Calculated properties

Mn3Ga4 (Immm) by SevenNet-l3i5 (machine-learned potential) -> cell volume V 205.0 Å³, number of formula units Z 2
Eu2NiPdZn2Al4 (Amm2) by DFT (PBEsol) -> cell volume (Z = 2) 369.4 Å³
silicon ditelluride (SiTe2) (Pa-3) by HSE06 hybrid DFT -> cell volume V (Z = 4) 303.9 Å³
BaLaAlO4 (I4mm) by r2SCAN+rVV10 -> volume of the unit cell (Z = 2) 188.2 Å³
LiHgAsO4 (Pnma) by optB86b-vdW -> volume of the conventional unit cell (Z = 4) 368.2 Å³
Ag3Bi3AuSb (Pmm2) by DFT (PBEsol) -> unit cell volume 194.6 Å³, number of formula units Z 1, volume per atom 24.33 Å³
Ta3Ga2N (P4132) by r2SCAN+rVV10 -> cell volume (24 atoms) 337.4 Å³
Ga2InP2Sb (P3m1) by RPBE -> conventional cell volume 159.1 Å³, number of formula units Z 1
KMgZnBO3Br2 (R3) by SevenNet-l3i5 (machine-learned potential) -> volume of the conventional unit cell (hexagonal axes) 643.3 Å³, number of formula units Z 3
EuPtGa3 (Fmm2) by MACE-MPA-0 (machine-learned potential) -> volume of the unit cell 408.2 Å³, number of atoms in the cell 20
BaCa6Mg (R-3m) by r2SCAN meta-GGA -> cell volume V (hexagonal axes, Z = 3) 1017 Å³
W2Sn2S5Se3 (Cm) by rev-vdW-DF2 -> cell volume 545.2 Å³, number of atoms in the cell 24
CoSn-type RhPb by DFT (PBE) -> unit-cell volume (Z = 3) 129.5 Å³
cubic palladium diselenide by rev-vdW-DF2 -> unit cell volume (12 atoms) 241.4 Å³
AgAl2AsS2 (Cmc21) by r2SCAN meta-GGA -> unit cell volume 524.6 Å³, number of formula units Z 4
Ga2AlSbAs2 (Imm2) by PET-OMat-S (machine-learned potential) -> unit-cell volume (Z = 2) 309.8 Å³
Rh4Ir6NiRu (P-1) by DFT (PBEsol) -> unit cell volume (Z = 1) 162.6 Å³
zinc blende cadmium selenide (F-43m) by bond-order (force field) -> unit cell volume 220.8 Å³, number of formula units Z 4
Na2PtS2 (Cmc21) by DFT-LDA -> conventional cell volume 379.1 Å³, number of atoms in the cell 20
Y2SnGeO7 (Cm) by DFT (PBEsol) -> unit cell volume (22 atoms) 325.6 Å³
CuPt-ordered InGaP2 (R3m) by PET-MAD-S 1.6 (machine-learned potential) -> volume of the unit cell (hexagonal axes, 12 atoms) 275.4 Å³
MoIr3Al2 (P4/mmm) by r2SCAN+SOC -> volume of the unit cell 83.07 Å³, number of atoms in the cell 6
Zr4CoPt3Ge4 (Pm) by DFT (PBEsol) -> conventional cell volume 196.5 Å³, number of atoms in the cell 12, volume per atom 16.37 Å³
Zn3CdO4 (Pmmm) by MACE-MPA-0 (machine-learned potential) -> cell volume 88.59 Å³, number of atoms in the cell 8, volume per atom 11.07 Å³
Ti2CoGa (F-43m) by SevenNet-l3i5 (machine-learned potential) -> cell volume 227.0 Å³, number of formula units Z 4
RuO2 (P42/mnm) by GFN1-xTB (tight binding) -> unit cell volume (6 atoms) 63.36 Å³
Ca3GeO (Imma) by MACE-MPA-0+D3(BJ) (machine-learned potential) -> unit cell volume (20 atoms) 418.2 Å³, volume per atom 20.91 Å³
Al2GaP3 (Imm2) by DFT (PBE) -> unit cell volume (12 atoms) 251.5 Å³
CuGeS2 (C2/m) by r2SCAN meta-GGA -> unit-cell volume 329.4 Å³, number of formula units Z 4, volume per atom 20.59 Å³
Cd2OBr2 (P3m1) by r2SCAN+rVV10 -> unit-cell volume (5 atoms) 115.3 Å³
Sc4SbGaN2 (P-6m2) by HSE06 hybrid DFT -> unit cell volume (Z = 1) 129.7 Å³
G-phase MnAl12 by rMS-RPBEl -> volume of the conventional unit cell 417.0 Å³, number of formula units Z 2